Simulation summary

sodium bismuth sulfide in #166 was studied in r²SCAN, where its cell volume V (hexagonal axes, Z = 3) equals 286.7 Å³.

MgCuP in #129 was studied in r²SCANh, where its unit-cell volume (6 atoms) equals 89.28 Å³ and its volume per atom equals 14.88 Å³.

Within GGA-PBEsol, RbScGeBr5Cl in #1 is found to have a unit-cell volume (9 atoms) of 312.3 Å³.

Na3InAs2 in #14 was studied in r²SCAN, where its volume of the unit cell (48 atoms) equals 1140 Å³.

Within GGA-PBEsol, fluorite-type AuIn2 is found to have a volume of the conventional unit cell (Z = 4) of 280.0 Å³.

Within HSE, Mg2Cd3S4Te in R3m is found to have a volume of the unit cell (hexagonal axes, 30 atoms) of 791.0 Å³.

Within r²SCAN, double perovskite Ba2InSbO6 is found to have a cell volume (40 atoms) of 569.9 Å³.

Ca5Y2O7 in #139 was studied in HSE, where its unit cell volume equals 384.2 Å³, its number of atoms in the cell equals 28 and its volume per atom equals 13.72 Å³.

Within r²SCAN, Ti2CoNi9 in #123 is found to have a cell volume of 134.0 Å³ and a number of formula units Z of 1.

Within PET-MAD-S 1.6 (machine-learned potential), BVO in #65 is found to have a conventional cell volume (12 atoms) of 153.3 Å³ and a volume per atom of 12.78 Å³.

SiGe in #166 was studied in GFN1-xTB (tight binding), where its unit cell volume (hexagonal axes, 12 atoms) equals 278.0 Å³ and its volume per atom equals 23.17 Å³.

Nb2CN in P4/mmm was studied in GGA-PBEsol, where its unit cell volume (Z = 1) equals 42.97 Å³.

Within HSE, mercuric selenide in #154 is found to have a unit cell volume (6 atoms) of 176.0 Å³ and a volume per atom of 29.33 Å³.

Within LDA, In2AlGaO6 in R3 is found to have a volume of the conventional unit cell (hexagonal axes, 30 atoms) of 320.4 Å³.

WZr3Se8 in Pmm2 was studied in rev-vdW-DF2, where its unit cell volume (12 atoms) equals 285.6 Å³.

NiSnSb in F-43m was studied in GGA-PBEsol, where its unit-cell volume equals 246.5 Å³ and its number of formula units Z equals 4.

Within PET-MAD-S 1.6+D3(BJ) (machine-learned potential), CsGeSe3 in #2 is found to have a unit cell volume (10 atoms) of 326.4 Å³.

Within r²SCAN+rVV10, Zn2WO5 in P-1 is found to have a volume of the unit cell of 190.2 Å³ and a number of formula units Z of 2.

monoclinic zirconium dioxide in #14 was studied in vdW-DF2, where its conventional cell volume (Z = 4) equals 152.4 Å³.

Within HSE, Nb3Mo5 in #5 is found to have a volume of the conventional unit cell (16 atoms) of 258.8 Å³ and a volume per atom of 16.17 Å³.

Within HSE, Pb2Sn2SeS2Te in Pmmm is found to have a conventional cell volume of 226.4 Å³, a number of formula units Z of 1 and a volume per atom of 28.30 Å³.

Within r²SCAN+rVV10, MgPb4S5 in #166 is found to have a unit cell volume (hexagonal axes, Z = 3) of 733.7 Å³ and a volume per atom of 24.46 Å³.

Within LDA, Ta3C2 in #160 is found to have a unit cell volume (hexagonal axes) of 184.6 Å³, a number of atoms in the cell of 15 and a volume per atom of 12.31 Å³.

Within r²SCAN, Sc3Rh4Bi in #166 is found to have a unit cell volume (hexagonal axes) of 410.6 Å³ and a number of formula units Z of 3.